First-principles data

| crystal | symmetry | theory | result |
|---|---|---|---|
| tetragonal RhPt2Cu4Ni | #139 | DFT (r2SCAN) | unit cell volume 203.7 Å³; number of formula units Z 2; volume per atom 12.73 Å³ |
| orthorhombic La3GeS2 | #71 | DFT (r2SCAN) | conventional cell volume 330.0 Å³; number of formula units Z 2; volume per atom 27.50 Å³ |
| rhombohedral AgSbSe2 | #166 | DFT (r2SCAN) | unit cell volume (hexagonal axes, 12 atoms) 286.2 Å³ |
| orthorhombic CuIn4 | #68 | DFT-PBEsol | conventional cell volume 448.3 Å³; number of formula units Z 4; volume per atom 22.41 Å³ |
| orthorhombic C7H4N2O2 | #19 | r2SCAN+rVV10 | cell volume V (60 atoms) 631.8 Å³ |
| trigonal Ga2AlAs3 | #156 | PBE+D3(BJ) | volume of the conventional unit cell (Z = 1) 138.4 Å³; volume per atom 23.07 Å³ |
| anatase-type SnO2 | I41/amd | rigid-ion Morse (force field) | volume of the unit cell (Z = 4) 158.7 Å³ |
| hexagonal GaAs | #194 | PBE+D3 | unit-cell volume 77.43 Å³; number of formula units Z 2 |